Calculated properties

| crystal | symmetry | theory | result |
|---|---|---|---|
| GaNi<sub>2</sub>La | R-3m | hybrid DFT (HSE06) | unit cell volume (hexagonal axes) 217.4 Å³; number of formula units Z 3; volume per atom 18.12 Å³ |
| wurtzite ZnSe | P63mc | DFT (PBEsol) | unit cell volume 89.46 Å³; number of atoms in the cell 4 |